Simulation summary

[r2SCAN] tetragonal BaOs₄Si₄ (space group I4/m): unit cell volume (18 atoms) = 312.3 Å³, volume per atom = 17.35 Å³
[r2SCAN+SOC] antifluorite Mg2Sn (space group Fm-3m): unit cell volume = 310.0 Å³, number of formula units Z = 4
[r2SCAN] orthorhombic Fe₅Rh₆Pt (space group Cmmm): unit cell volume = 328.8 Å³, number of atoms in the cell = 24, volume per atom = 13.70 Å³
[PET-OMAD-S (machine-learned potential)] Hg2STe (space group R3m): unit cell volume (hexagonal axes) = 358.5 Å³, number of formula units Z = 3, volume per atom = 29.88 Å³
[PBE] trigonal SiSn (space group P3̄m1): unit cell volume (4 atoms) = 110.3 Å³
[PET-MAD-S 1.6 (machine-learned potential)] tetragonal Fr₂SbIBr₄ (space group I4mm): unit cell volume (16 atoms) = 694.7 Å³, volume per atom = 43.42 Å³
[r2SCAN+U] triclinic MoO(PO₄) (space group P1̄): unit cell volume = 358.1 Å³, number of formula units Z = 4, volume per atom = 12.79 Å³
[PBEsol] AgInS2 (space group Pna21): unit cell volume (Z = 4) = 381.8 Å³, volume per atom = 23.86 Å³
[PBEsol] CaCdAsCl (space group P-6m2): unit cell volume (Z = 1) = 111.7 Å³
[r2SCAN] orthorhombic IrCuB (space group Fdd2): unit cell volume = 561.1 Å³, number of formula units Z = 16, volume per atom = 11.69 Å³
[r2SCAN] monoclinic Ga₃AlN₂As₂ (space group Cm): unit cell volume = 259.2 Å³, number of formula units Z = 2
[PBEsol] BeVMn (space group Ama2): unit cell volume (Z = 8) = 249.9 Å³
[SevenNet-0 (machine-learned potential)] monoclinic NiAgCu₂ (space group P2): unit cell volume = 105.3 Å³, number of formula units Z = 2, volume per atom = 13.16 Å³
[PET-OMAD-S (machine-learned potential)] Ba2InSe4 (space group P21/m): unit cell volume = 427.0 Å³, number of formula units Z = 2, volume per atom = 30.50 Å³
[r2SCAN+U] orthorhombic KMn₂F₅ (space group Cmmm): unit cell volume = 231.8 Å³, number of atoms in the cell = 16
[PBEsol] tetragonal LaLuAl₂O₆ (space group P4/nbm): unit cell volume = 206.6 Å³, number of atoms in the cell = 20
[PET-MAD-S 1.6 (machine-learned potential)] ZrSi5C3Ge3 (space group P3m1): unit cell volume = 176.2 Å³, number of atoms in the cell = 12
[rSCAN] trigonal Ta₂CN (space group P3̄m1): unit cell volume = 130.2 Å³, number of atoms in the cell = 12, volume per atom = 10.85 Å³
[r2SCAN] orthorhombic Li₅SiP₃ (space group Imm2): unit cell volume (18 atoms) = 284.6 Å³
[PBEsol] rhombohedral LiNi₅ (space group R32): unit cell volume (hexagonal axes) = 186.8 Å³, number of formula units Z = 3
[PET-OMat-S (machine-learned potential)] tetragonal TiAlC₂ (space group P4/mmm): unit cell volume (4 atoms) = 40.06 Å³
[HISS] orthorhombic La₂Ni₂Al (space group Immm): unit cell volume (10 atoms) = 209.9 Å³
[r2SCAN] SrAuInO4 (space group Pnna): unit cell volume (Z = 4) = 413.6 Å³, volume per atom = 14.77 Å³
[PBE] trigonal Hg₂HfZrSi₂ (space group P3̄m1): unit cell volume = 114.2 Å³, number of formula units Z = 1, volume per atom = 19.04 Å³